r2SCAN+rVV10 run on RbCeCuBr6 (P-1) finished: spin polarisation at Fermi level = 100 %